DFT results

r2SCAN predicts that a neutral Nb vacancy in NbGa3 in I4/mmm has a change in total supercell magnetisation on introducing a vacancy of 0.00 μ_B. r2SCAN+rVV10 predicts that a neutral vacancy on the Ag sublattice in Ag2CuSbTe4 in I-42m has a change in total supercell magnetisation on introducing a vacancy of 0.00 μ_B. r2SCAN+U gives a neutral vacancy on the O sublattice in TiV2O4 in Fd-3m a change in total supercell magnetisation on introducing a vacancy of 0.00 μ_B. r2SCAN+U predicts that a neutral vacancy on the O sublattice in Mg2CoV2O8 in Cmce has a change in total supercell magnetisation on introducing a vacancy of 2 μ_B. r2SCAN+rVV10 predicts that a neutral vacancy on the Te sublattice in Ba8Bi5Te in I-4 has a change in total supercell magnetisation on introducing a vacancy of 0.00 μ_B. r2SCAN predicts that a neutral vacancy on the O sublattice in ordered Hf0.75Zr0.25O2 in P1 has a change in total supercell magnetisation on introducing a vacancy of 0.00 μ_B. r2SCAN predicts that a neutral Th vacancy in ThRhIn in P-62m has a change in total supercell magnetisation on introducing a vacancy of 0.00 μ_B. r2SCAN predicts that a neutral vacancy on the O sublattice in KY2AgO5 in P4/mbm has a change in total supercell magnetisation on introducing a vacancy of 2 μ_B. r2SCAN gives a neutral vacancy on the O sublattice in palmierite-type Ba3V2O8 a change in total supercell magnetisation on introducing a vacancy of 0.00 μ_B. r2SCAN predicts that a neutral O vacancy in AgAlSi3O8 in P-1 has a change in total supercell magnetisation on introducing a vacancy of 0.00 μ_B. r2SCAN+U gives a neutral vacancy on the O sublattice in ordered PbZr0.2Ti0.8O3 in Cmm2 a change in total supercell magnetisation on introducing a vacancy of 0.00 μ_B. r2SCAN gives a neutral Nb vacancy in Mn3Nb6O11 in P-3m1 a change in total supercell magnetisation on introducing a vacancy of -1 μ_B.